DFT results

Task: estimate the r2SCAN meta-GGA result for orthorhombic rhodium(III) oxide hydroxide (RhO(OH)) (Pmn2₁).
Answer: cell volume 66.08 Å³, number of atoms in the cell 8 and volume per atom 8.260 Å³

Q: What does PET-OMat-S (machine-learned potential) give for hexagonal RuGe (P6₃/mmc)?
A: The cell volume V (4 atoms) is 75.42 Å³.

Task: estimate the r2SCAN+rVV10 result for orthorhombic aluminum chloride oxide (AlOCl) (Pmmn).
Answer: unit-cell volume 87.79 Å³, number of atoms in the cell 6 and volume per atom 14.63 Å³

Task: estimate the r2SCAN meta-GGA result for Ti10B5CSi4 (Pm).
Answer: volume of the unit cell 265.8 Å³ and number of formula units Z 1

Q: What does DFT (PBEsol) give for tetragonal SrCu₂As₂ (I4/mmm)?
A: The volume of the unit cell is 184.9 Å³, the number of formula units Z is 2 and the volume per atom is 18.49 Å³.

Q: What does r2SCAN+U give for monoclinic Zn₂MnSbO₆ (P2₁/m)?
A: The volume of the unit cell (Z = 2) is 209.0 Å³.

Task: estimate the DFT (PBEsol) result for monoclinic Pt₂Pd₂GeSi₃ (Pm).
Answer: unit-cell volume 120.9 Å³, number of atoms in the cell 8 and volume per atom 15.11 Å³

Q: What does r2SCAN meta-GGA give for YPt2Zn3 (P6/mmm)?
A: The unit cell volume (Z = 1) is 102.4 Å³ and the volume per atom is 17.06 Å³.

Task: estimate the HSE06 hybrid DFT result for triclinic Zn₂SnSiAs₃P (P1).
Answer: volume of the conventional unit cell 182.7 Å³ and number of atoms in the cell 8

Q: What does DFT (PBEsol) give for tetragonal Fe₅GaGe₂ (I4/mmm)?
A: The cell volume V (16 atoms) is 179.5 Å³ and the volume per atom is 11.22 Å³.

Task: estimate the DFT (PBEsol) result for rhombohedral RuCo₄NiAl₂ (R3̄m).
Answer: volume of the conventional unit cell (hexagonal axes, Z = 3) 276.0 Å³

Task: estimate the r2SCAN meta-GGA result for tetragonal AgHg₂AlS₄ (I4̄2m).
Answer: volume of the conventional unit cell (16 atoms) 376.6 Å³

Q: What does r2SCAN meta-GGA give for cubic Fe₁₃Si₃ (Pm3̄m)?
A: The unit cell volume is 181.0 Å³ and the number of atoms in the cell is 16.

Task: estimate the DFT (PBEsol) result for trinickel diborate kotoite.
Answer: cell volume 194.9 Å³, number of atoms in the cell 22 and volume per atom 8.860 Å³

Q: What does r2SCAN+rVV10 give for rock-salt SrS (Fm-3m)?
A: The volume of the unit cell (8 atoms) is 217.8 Å³ and the volume per atom is 27.22 Å³.

Q: What does rMS-RPBEl give for BeGeSb2 (I-42d)?
A: The unit cell volume (16 atoms) is 413.9 Å³ and the volume per atom is 25.87 Å³.

Q: What does r2SCAN-L give for tetragonal CdZn₃S₄ (P4̄m2)?
A: The cell volume (8 atoms) is 167.8 Å³.

Task: estimate the r2SCAN meta-GGA result for tetragonal LiFe₂P₂ (I4/mmm).
Answer: unit cell volume (Z = 2) 126.0 Å³

Q: What does DFT (PBEsol) give for Rb3Lu2P3 (R-3m)?
A: The conventional cell volume (hexagonal axes) is 953.6 Å³ and the number of atoms in the cell is 24.

Q: What does r2SCAN meta-GGA give for monoclinic Nb₂Mo₂C₃ (C2/m)?
A: The unit-cell volume is 169.7 Å³ and the number of formula units Z is 2.

Q: What does SOGGA give for Cu5Au3In (Imm2)?
A: The unit cell volume (18 atoms) is 255.2 Å³ and the volume per atom is 14.18 Å³.

Q: What does PET-MAD-S 1.6 (machine-learned potential) give for monoclinic Al₆Se₇ (P2₁/m)?
A: The cell volume V is 554.2 Å³ and the number of formula units Z is 2.

Task: estimate the TPSS result for TaSiC2 (P3m1).
Answer: unit cell volume 49.37 Å³, number of atoms in the cell 4 and volume per atom 12.34 Å³

Q: What does r2SCAN meta-GGA give for trigonal YSc₃Cu₈ (P3m1)?
A: The unit cell volume is 182.9 Å³, the number of atoms in the cell is 12 and the volume per atom is 15.24 Å³.